{"compound": "Cd4ZnS5", "space_group": "R3m", "method": "r2SCAN meta-GGA", "conventional cell volume (hexagonal axes, 30 atoms) [Å³]": 727.1}
{"compound": "Ti", "space_group": "Cmcm", "method": "DFT (PBEsol)", "volume of the unit cell (4 atoms) [Å³]": 66.52}
{"compound": "AlRh₂Ti", "space_group": "Fm3̄m", "method": "r2SCAN meta-GGA", "cell volume [Å³]": 224.5, "number of atoms in the cell": 16, "volume per atom [Å³]": 14.03}
{"compound": "6H-perovskite Ba₃MgO₉Sb₂", "method": "revPBE", "unit cell volume [Å³]": 455.1, "number of formula units Z": 2}